First-principles data

At the GGA-PBEsol level, Ta5Ni2 (space group I4/mmm) (lattice parameters set to Ta5Pd2 values) shows a minimum optical phonon frequency ω_min at the Γ point (imaginary modes negative) of 56.04 cm^-1.
At the r²SCAN level, YPd (space group Cmcm) shows a minimum optical phonon frequency ω_min at the Γ point (imaginary modes negative) of 91.73 cm^-1.
At the GGA-PBEsol level, InGa2P3 (space group Cmc21) (-2.4% isotropic strain within the (100) plane) shows a minimum optical phonon frequency ω_min at the Γ point (imaginary modes negative) of 48.61 cm^-1.
At the r²SCAN level, Rh2CuPb (space group Fm-3m) shows a minimum optical phonon frequency ω_min at the Γ point (imaginary modes negative) of 148.5 cm^-1.